C4H2CsN3O4 (P2_1/c) by r2SCAN+rVV10 -> mean electron effective mass 3.00 m_e
Cs2NiBr5 (I4mm) by r²SCAN -> mean electron effective mass 2.25 m_e
C18H10FeN6Pd (Pnnm) by r2SCAN+rVV10 -> mean electron effective mass 2.60 m_e
BaAg2SiS3Se (P1) by GGA-PBEsol -> mean electron effective mass 0.24 m_e